At the HSE level, Ti₄Ga₃ [P6/mmm] shows a DOS within ~0.2 eV of E_F of 0.289 states/eV per atom, a Hill shear modulus of 107.6 GPa, an E_Hill of 253.2 GPa, an elastic constant C11 of 283.1 GPa, an elastic constant C12 of 51.51 GPa and an elastic constant C13 of 65.64 GPa.
According to r2SCAN+rVV10, SrLa₂P [R3m] has a strontium electric field gradient (V_zz) of -2.53 ×10²¹ V/m², an electric field gradient asymmetry η at the strontium nucleus of 0.00, an absolute value of eQV_zz/h at the strontium nucleus of 18.7 MHz, a highest Sr NQR frequency of 3.11 MHz, a phosphorus electric field gradient (V_zz) of 0.50 ×10²¹ V/m² and an electric field gradient asymmetry η at the phosphorus nucleus of 0.00.